[PET-OMat-S (machine-learned potential)] CaPtPb2O6 in Cmmm: lowest optical-branch frequency at the BZ center (negative for an imaginary mode) = 64.12 cm⁻¹
[PET-OMat-S (machine-learned potential)] Sn4SSeTe2 in R-3m: lowest optical-branch frequency at the BZ center (negative for an imaginary mode) = -39.66 cm⁻¹